r2SCAN+rVV10 predicts that the Nb(110)/rhombohedral GeTe(11-20) interface has a shortest interatomic distance across the interface of 2.53 Å and an interface dipole of 0.0973 eV.

r2SCAN+rVV10 predicts that P6/mmm NbB2(11-20) on P-3m1 HfSe2(0001) has a shortest interatomic distance across the interface of 2.81 Å and an interface dipole of -0.10 eV.

r2SCAN+rVV10 gives Pm-3m TmIn3(100) on Pa-3 ZnSe2(100) a shortest interatomic distance across the interface of 2.67 Å and an interface dipole of -1.08 eV.

r2SCAN+rVV10 predicts that the NbAs(001)/Nb3Sn(100) interface has a shortest interatomic distance across the interface of 2.69 Å and a Φ(NbAs) − Φ(Nb3Sn) of 0.654 eV.

r2SCAN+rVV10 gives the Al(100)/KNdS2(10-14) interface a shortest interatomic distance across the interface of 2.40 Å and an interface dipole of 1.19 eV.

r2SCAN+rVV10 predicts that Pnnm NiSb2(110) on Fd-3m ZnGa2O4(110) has a shortest interatomic distance across the interface of 2.03 Å and an interface dipole of -0.545 eV.

r2SCAN+rVV10 predicts that the LuMg(110)/SrIn2P2(0001) interface, fit 2 has a shortest interatomic distance across the interface of 2.76 Å and an interface dipole of -0.470 eV.

r2SCAN+rVV10 predicts that R-3m Bi3Se4(0001) on Pnma GeSe(001) has a shortest interatomic distance across the interface of 2.73 Å and an interface dipole of 0.336 eV.

r2SCAN+rVV10 predicts that the HfSiS(001)/ZnGeAs2(100) interface has a shortest interatomic distance across the interface of 2.35 Å and an interface dipole of -0.00905 eV.

r2SCAN+rVV10 gives the cubic C(100)/MnSe(100) interface a shortest interatomic distance across the interface of 1.99 Å.

r2SCAN+rVV10 predicts that Cmcm VB(010) on P-3m1 CaMg2Sb2(10-11) has a shortest interatomic distance across the interface of 2.50 Å and an interface dipole of 1.00 eV.

r2SCAN+rVV10 gives the Ir2P(110)/CuBSe2(101) interface a shortest interatomic distance across the interface of 2.27 Å and an interface dipole of 0.71 eV.

r2SCAN+rVV10 gives the AuZn(100)/ZnPdF6(12-32) interface a shortest interatomic distance across the interface of 1.87 Å and an interface dipole of -3.40 eV.

r2SCAN+rVV10 predicts that the WS2(0001)/SrBi2Ta2O9(110) interface has a shortest interatomic distance across the interface of 2.80 Å and an interface dipole of -0.15 eV.

r2SCAN+rVV10 gives the La3TaO7(110)/SiO2(100) (P41212) interface a shortest interatomic distance across the interface of 1.59 Å.

r2SCAN+rVV10 predicts that the Cs(110)/GdVO4(110) interface has a shortest interatomic distance across the interface of 2.82 Å and an interface dipole of -2.51 eV.